Formula & Symmetry & Theory & Remark & net magnetization [Bohr magnetons per atom] \\
\hline
Cu2Ag2O3 & I41/amd & PBEsol+SOC & doubtful & 0.07 \\
MnMg2BaTe4 & Cmcm & r2SCAN+rVV10 & - & 0.00 \\